## K3Ge(OH)S3·H2O (P-1)
r²SCAN with HSE06 band edges results
remark: only lower bounds
p-type Fermi-level pinning energy relative to the valence band maximum: 0.90 eV
n-type doping limit below the CBM: 1.77 eV